Simulation summary

Formula  Symmetry  Case  Theory  Cubic anharmonicity of the forces at classical thermal amplitudes as a percentage of the harmonic term  Percentage of the inverse lifetime of heat-carrying phonons due to four-phonon collisions  Percentage contribution of tunneling to thermal conductivity
monoclinic NiBaAtO6  C2  T = 600 K  r2SCAN+U  22  10  12
tetragonal HfGeO4  I41/a  T = 300 K  DFT-r2SCAN  12  2  3
DyMoO4F  P21/c  at 300 K  DFT-r2SCAN  14  17  14
pyrite-type ZnS2  -  T = 300 K  DFT-r2SCAN  18  12  9